Simulation summary

| Crystal | Space group | Method | Result |
|---|---|---|---|
| C14H11O4Rb | C2/c | r2SCAN+rVV10 | cell volume (Z = 4) 1237 Å³; volume per atom 10.31 Å³ |
| CrRh3 | Pm-3m | r2SCAN meta-GGA | volume of the unit cell 54.23 Å³; number of atoms in the cell 4 |
| Ag₂Ti₄O₉ | P1̄ | DFT (PBEsol) | cell volume V (Z = 2) 375.6 Å³ |
| B1 ZnO | - | DFT (PBEsol) | volume of the unit cell 77.71 Å³; number of atoms in the cell 8 |
| MgHgTe₂ | Pmn2₁ | DFT (PBEsol) | unit cell volume 271.3 Å³; number of formula units Z 2; volume per atom 33.91 Å³ |
| Sc₆In₂GaS₃ | C2/m | HSE06 hybrid DFT | cell volume 485.4 Å³; number of formula units Z 2 |
| FeSi-type CoGe | - | SevenNet-l3i5 (machine-learned potential) | unit cell volume 100.1 Å³; number of atoms in the cell 8; volume per atom 12.51 Å³ |
| NbV6Mo2 | C2/m | PET-MAD-S 1.6 (machine-learned potential) | unit cell volume 261.8 Å³; number of formula units Z 2 |
| CsYUSe₅ | Cmcm | r2SCAN+rVV10 | cell volume (32 atoms) 975.7 Å³ |
| IrCoGeSi | Pmn2₁ | BEEF-vdW | unit cell volume 111.5 Å³; number of formula units Z 2; volume per atom 13.94 Å³ |
| Be₄Si₄SbNAs₆ | P1 | HSE06 hybrid DFT | conventional cell volume 285.2 Å³; number of formula units Z 1 |
| ThTaN₃ | R3c | r2SCAN meta-GGA | unit cell volume (hexagonal axes) 397.8 Å³; number of formula units Z 6 |
| MgGdNi₄ | F4̄3m | PET-OMat-S (machine-learned potential) | volume of the unit cell 344.4 Å³; number of formula units Z 4; volume per atom 14.35 Å³ |
| Y₄IrSe₃ | Cmmm | DFT (PBEsol) | volume of the unit cell 376.1 Å³; number of atoms in the cell 16; volume per atom 23.51 Å³ |
| HfTiSe₂Te₂ | P2/m | r2SCAN+rVV10 | volume of the unit cell 160.2 Å³; number of formula units Z 1 |
| Sc₂TaVO₈ | I4̄ | r2SCAN+rVV10 | unit cell volume 254.1 Å³; number of atoms in the cell 24; volume per atom 10.59 Å³ |